{"formula": "RhAuZn6", "sg": "Fmmm", "xc": "r2SCAN meta-GGA", "energy above the hull (EAH) [meV atom⁻¹]": 85, "E_coh per atom [eV atom⁻¹]": 2.41, "DOS at the Fermi level [per eV per atom]": 0.33, "Sommerfeld constant without mass enhancement [mJ/(mol K²)]": 6.16, "mass per unit volume [g cm⁻³]": 10.05, "ΔH_f (incl. SOC) [eV atom⁻¹]": -0.203}